| Compound | Space group | Functional | Bulk modulus B [GPa] |
|---|---|---|---|
| V2OF5 | P1, #1 | r2SCAN+U | 30 |
| Ta2RuNiSn2 | I-42d, #122 | DFT (PBEsol) | 174 |